First-principles data

## Cu₄BN₂Cl (P4/mmm, No. 123)
PET-MAD-S 1.6 (machine-learned potential) results
unit cell volume (8 atoms): 96.38 Å³
volume per atom: 12.05 Å³

## Hf₂SnSiO₈ (P-1, No. 2)
SevenNet-l3i5 (machine-learned potential) results
cell volume V: 136.7 Å³
number of formula units Z: 1
volume per atom: 11.39 Å³

## NbZrP (Pnma, No. 62)
SevenNet-l3i5 (machine-learned potential) results
conventional cell volume (12 atoms): 212.6 Å³
volume per atom: 17.72 Å³

## Li₂La₃Al₉ (Immm, No. 71)
r2SCAN meta-GGA results
volume of the conventional unit cell: 596.1 Å³
number of atoms in the cell: 28
volume per atom: 21.29 Å³

## germanium oxide (I4₁/amd, No. 141)
rigid-ion Morse (force field) results
unit cell volume: 122.3 Å³
number of formula units Z: 4
volume per atom: 10.19 Å³

## antimony triiodide (P-31m, No. 162)
rev-vdW-DF2 results
volume of the unit cell (Z = 2): 338.3 Å³

## K₂CrH₅ (P4/mmm, No. 123)
GGA-PBEsol results
volume of the conventional unit cell: 124.4 Å³
number of formula units Z: 1

## RuSn (P2₁3, No. 198)
PET-OMAD-S (machine-learned potential) results
unit cell volume: 134.6 Å³
number of atoms in the cell: 8
volume per atom: 16.83 Å³